At the DFT (PBEsol) level, YSc2In3N6 (yttrium scandium indium nitride) (C2/m) shows a unit-cell volume of 297.9 Å³, a number of formula units Z of 2 and a volume per atom of 12.41 Å³. According to GFN1-xTB (tight binding), TiSi3C4 (P3m1) has a unit cell volume of 90.46 Å³ and a number of atoms in the cell of 8. At the r2SCAN meta-GGA level, Th3Ni4Ge4 (thorium nickel germanide) (Immm) shows a unit cell volume of 407.9 Å³ and a number of formula units Z of 2. At the r2SCAN meta-GGA level, ordered Ge0.5Si0.5O2 (I-4) shows a cell volume (12 atoms) of 184.0 Å³. At the rVV10 level, catangasite (Ca3Ga3TaSi2O14) shows a unit cell volume of 292.3 Å³ and a number of atoms in the cell of 23. According to DFT (PBEsol), hexagonal close-packed Ru has a unit cell volume of 26.62 Å³, a number of atoms in the cell of 2 and a volume per atom of 13.31 Å³. According to DFT (PBEsol), ZrTiC2 (zirconium titanium carbide) (P4/mmm) has a volume of the unit cell of 45.66 Å³ and a number of formula units Z of 1. At the MACE-MPA-0 (machine-learned potential) level, Cd4SeTe3 (P3m1) shows a cell volume V (8 atoms) of 281.6 Å³ and a volume per atom of 35.20 Å³. According to r2SCAN meta-GGA, ordered Hf0.2Ti0.8N (Immm) has a volume of the unit cell (20 atoms) of 199.8 Å³. At the Hartree-Fock level, HfTe (hafnium telluride) (I41md) shows a unit cell volume (8 atoms) of 201.4 Å³. According to r2SCAN meta-GGA, NiIn4 intermetallic (Cmmm) has a conventional cell volume (10 atoms) of 221.7 Å³. At the r2SCAN meta-GGA level, La2Pd2Se (lanthanum palladium selenide) (P-3m1) shows a unit cell volume (Z = 1) of 135.1 Å³. According to rev-vdW-DF2, SiSSe (Pm) has a conventional cell volume of 138.0 Å³ and a number of atoms in the cell of 6. At the DFT (PBEsol) level, CaAg2SnS4 (calcium silver tin sulfide) (I222) shows a cell volume V (Z = 2) of 360.1 Å³. According to HISS+SOC, BeCu2SnTe4 (beryllium copper tin telluride) (I-4) has a cell volume V (Z = 2) of 431.4 Å³. According to r²SCAN+rVV10, BaGa2B2O7 (Cmcm) has a volume of the conventional unit cell (48 atoms) of 585.1 Å³.